Simulation summary

Formula & Space group & Functional & Result \\
\hline
TiMo2SnSe8 & C2/m & r2SCAN & conventional cell volume 562.6 Å³; number of formula units Z 2; volume per atom 23.44 Å³ \\
Na2LiAlF6 & I4_1/acd & PBE0 & conventional cell volume 1926 Å³; number of atoms in the cell 160 \\